Calculated properties

LiNbCu4 (space group F-43m)
functional: DFT-HSE06
unit cell volume (24 atoms): 322.2 Å³

trigonal BiGeMgN (space group P3m1, no. 156)
functional: DFT-PBEsol
unit cell volume: 85.92 Å³
number of atoms in the cell: 4

cubic Ca3Ga4Ni4 (space group I-43m, no. 217)
functional: DFT-r2SCAN
unit cell volume (22 atoms): 393.1 Å³

rhombohedral As2GaGeK (space group R3m, no. 160)
functional: r2SCAN+rVV10
unit cell volume (hexagonal axes, Z = 3): 375.0 Å³

orthorhombic LiLu2NaO4 (space group Cccm, no. 66)
functional: DFT-HSE06
unit cell volume: 399.4 Å³
number of formula units Z: 4
volume per atom: 12.48 Å³

orthorhombic Cu2PbS2Te (space group Imm2, no. 44)
functional: DFT-PBEsol
unit cell volume (12 atoms): 274.3 Å³

tetragonal Ni4Pd2WZn (space group P-4m2, no. 115)
functional: MACE-MPA-0 (machine-learned potential)
unit cell volume: 103.0 Å³
number of atoms in the cell: 8
volume per atom: 12.87 Å³

tetragonal CdS2Zn (space group P-4m2, no. 115)
functional: Stillinger-Weber (force field)
unit cell volume: 88.63 Å³
number of atoms in the cell: 4

LiNbO3-type MgO3Si
functional: PBE+D3(BJ)
unit cell volume (hexagonal axes): 255.8 Å³
number of formula units Z: 6
volume per atom: 8.525 Å³

InHgO (space group P4/mmm)
functional: DFT-PBE
unit cell volume (3 atoms): 61.07 Å³

elpasolite Cs2F6GaK
functional: r2SCAN-L
unit cell volume: 722.1 Å³
number of atoms in the cell: 40
volume per atom: 18.05 Å³

Pt5Sn2 (space group P4/mmm)
functional: HISS
unit cell volume (Z = 1): 120.6 Å³